First-principles data

formula  space group  case  functional  remark  result
chalcopyrite SnCdAs$_2$  I-42d, no. 122  -  r2SCAN+rVV10  -  elastic tensor component C$_{33}$ 77.3 GPa; elastic tensor component C$_{44}$ 35.2 GPa; elastic tensor component C$_{66}$ 34.0 GPa
orthorhombic Pb$_2$BaF$_6$  Immm, no. 71  under 10 GPa  HSE06  -  theoretical smallest valence-to-conduction band gap at the same k-point 6.208 eV
triclinic C$_8$H$_7$BF$_4$O$_2$Si  P-1, no. 2  -  r2SCAN+rVV10  -  CBM effective mass 19.00 m0
trigonal Ga$_3$Sr$_3$SbSi$_2$O$_{14}$  P321, no. 150  -  r2SCAN  -  maximum phonon wavenumber 1035 cm-1; maximum ω$_{LO}$(Γ) 1032 cm-1; mean phonon frequency 402 cm-1; Debye temp. (from avg. phonon frequency) 770 K; maximum phonon gap 87 cm-1; E$_{ZPE}$ 74.7 meV per atom
triclinic C$_{14}$H$_{14}$B$_2$CuN$_2$O$_8$S$_4$  P-1, no. 2  -  r2SCAN+rVV10  -  minimum carbon–sulfur bond distance d$_{min}$ 1.71 Å; minimum copper–sulfur bond distance d$_{min}$ 2.27 Å
tetragonal NiMo$_2$Ti$_3$  P4/mmm, no. 123  -  r2SCAN  -  formation energy per atom -0.2 eV/atom
PbAl2Te4  Pccn  temperature: 300  r2SCAN+rVV10  -  phonon thermal conductivity along the c axis at 300 K from r2SCAN Boltzmann transport calculations 0.20 W/m·K
(110) tetragonal PtCo$_2$Fe surface  P4mm, no. 99  5.6 Å thick layer  PBEsol+DMFT  -  maximum long-time d-shell magnetic moment in the paramagnetic phase 2.726 Bohr magnetons; largest instantaneous d-shell magnetic moment 2.898 Bohr magnetons
monoclinic NbTa$_3$N$_4$O$_4$  Cm, no. 8  -  r2SCAN  -  highest zone-center phonon frequency of the computed cell 957.9 cm-1; enthalpy of mixing ΔH$_{mix}$ from the C2/m end members TaNO and NbNO 4.645 meV per atom
trigonal Al$_2$InN$_3$  P3m1, no. 156  -  PBEsol  -  lowest optical-branch frequency at the BZ center (negative for an imaginary mode) 105.2 cm-1; direction-averaged lattice contribution to the thermal conductivity at 300 K 76.58 W/m·K; 300 K lattice thermal conductivity (LTC) transverse to the c axis 94.92 W/m·K; phonon thermal conductivity along the c-axis at 300 K 39.88 W/m·K; average lattice thermal conductivity of the isotopically pure crystal at 300 K 77.01 W/m·K
monoclinic GaPt$_2$Si  P2$_1$/m, no. 11  -  r2SCAN  -  formation energy per atom -0.8 eV/atom
tetragonal GaZnAg$_2$S$_4$  I-4, no. 82  -  r2SCAN  -  modulus of the gallium nuclear quadrupole coupling e²Qq/h 0.686 MHz; highest ν$_{NQR}$(Ga) 0.343 MHz; EFG V$_{zz}$ (S) 5.23 ×10²¹ V/m²; η of the EFG at S 0.22; modulus of the sulfur nuclear quadrupole coupling e²Qq/h 8.77 MHz; highest ν$_{NQR}$(S) 4.42 MHz
orthorhombic HgNaCl$_3$  Pnma, no. 62  electrons as charge carriers  r2SCAN+SOC  -  Seebeck coefficient S at T = 600 K and doping concentration 1e+18 cm⁻³ -517 μV/K; Seebeck coefficient S at T = 600 K and doping concentration 1e+19 cm⁻³ -321 μV/K; Seebeck coefficient S at T = 600 K and doping concentration 1e+20 cm⁻³ -140 μV/K; Seebeck coefficient S at T = 600 K and doping concentration 1e+21 cm⁻³ -34 μV/K
orthorhombic AlMg$_2$In$_3$Y$_3$La$_3$  Imm2, no. 44  -  r2SCAN  -  V/N 28 Å3/atom
BaCu2TiS4  I222  at 1.5 GPa  N12  -  V/N 21 Å3/atom
orthorhombic K$_2$CuC$_2$O$_6$  Fdd2, no. 43  -  a test of r2SCAN+U's magnetic order (no splitting calculated)  not an altermagnet  average altermagnetic spin splitting (HSE06) 0.000 eV
tetragonal PrCeLi$_2$O$_2$Se$_2$  P4mm, no. 99  -  HSE06  4f levels left out  theoretical smallest direct band-gap energy E$_g$,dir 2.77 eV
orthorhombic Ga$_3$RhCa$_4$  Pmm2, no. 25  -  r2SCAN  -  shear modulus G 20.6 GPa; Young's modulus of elasticity 53.0 GPa; Poisson's ratio σ 0.29; theoretical density 3.89 g/cm3; bulk modulus B 39.3 GPa; universal anisotropy index A^U 2.2
hexagonal ZrHf$_5$  P-62m, no. 189  -  r2SCAN  -  5d-projected local density of states at the Fermi level per eV per hafnium atom 0.56; 4d-projected local density of states at the Fermi level per eV per zirconium atom 0.63
monoclinic AlAgP$_2$S$_6$  C2, no. 5  -  r2SCAN+rVV10 and r2SCAN  signs depend on the cell's orientation  piezoelectric matrix element d$_{14}$ (strain-charge form) -0.7 pC/N; piezoelectric matrix element d$_{16}$ (strain-charge form) 1.1 pC/N; piezoelectric matrix element d$_{21}$ (strain-charge form) 0.4 pC/N; piezoelectric matrix element d$_{22}$ (strain-charge form) -0.5 pC/N; piezoelectric matrix element d$_{23}$ (strain-charge form) 0.1 pC/N; piezoelectric matrix element d$_{25}$ (strain-charge form) 0.3 pC/N
CsCl-type PdCa  Pm-3m, no. 221  neutral $\mathrm{N_{i}}$ defect, 32-site supercell, μ_Ca at the Ca-rich limit  r2SCAN  -  formation energy -0.3 eV
orthorhombic Mn$_8$Si  Fmm2, no. 42  -  r2SCAN  -  magnetic moment per atom 0.6 Bohr magnetons per atom
GeSi2  Imma  -  HSE06  -  theoretical energy gap 1.1 eV
(0001) trigonal MoScBiO$_6$ surface  P-31c, no. 163  terminated by half a layer of Bi over 3 O, from the bulk band edges  HSE06  -  surface ionization potential 5.3 eV